First-principles data

Formula & Space group & Functional & Cohesive energy with spin-orbit coupling [eV/atom] \\
\hline
K3IrC6N6 & Pbcn & r2SCAN meta-GGA & 5.52 \\
PtK2Cl3F & Amm2 & r2SCAN+rVV10 & 3.52 \\
Hf2ON2 & P1 & r2SCAN meta-GGA & 7.35 \\
Hf2V2O8(SO4) & Cc & r2SCAN meta-GGA & 6.15 \\
C18H20Cl6N2O2Pt & P-1 & r2SCAN+rVV10 & 4.67 \\
Y2PtS & R-3m & r2SCAN meta-GGA & 5.77 \\
PtScLiSi & F-43m & r2SCAN meta-GGA & 4.82 \\
Li3Rh2IrO6 & C2/m & r2SCAN meta-GGA & 4.58 \\
RbVWO6 & P312 & r2SCAN meta-GGA & 5.69 \\
Hf3O3N2 & Cm & r2SCAN meta-GGA & 7.48 \\